Calculated properties

[r2SCAN meta-GGA] La2Mg3Ga2 [C2/m]: hyperbolic bandwidth = 0.00 eV, avg. Im ε_inter for λ from 800 to 2500 nm = 35
[r2SCAN meta-GGA] Sr2CuAu3Sn4 [P-4m2]: hyperbolic bandwidth = 0.00 eV, avg. Im ε_inter for λ from 800 to 2500 nm = 24
[r2SCAN meta-GGA] Sr2MgAg3Zn4 [P-4m2, No. 115]: hyperbolic bandwidth = 0.00 eV, avg. Im ε_inter for λ from 800 to 2500 nm = 38
[r2SCAN meta-GGA] ZnGa8 [I4/mmm, No. 139]: hyperbolic bandwidth = 0.00 eV, avg. Im ε_inter for λ from 800 to 2500 nm = 37